Computed values

r2SCAN meta-GGA run on LaAgGa3 (I-4m2) finished: 5d-projected local density of states at the Fermi level per eV per lanthanum atom = 0.47, 4f-projected local density of states at the Fermi level per eV per lanthanum atom = 0.079, 4d-projected local density of states at the Fermi level per eV per silver atom = 0.052, 4s-projected local density of states at the Fermi level per eV per gallium atom = 0.020, 4p-projected local density of states at the Fermi level per eV per gallium atom = 0.20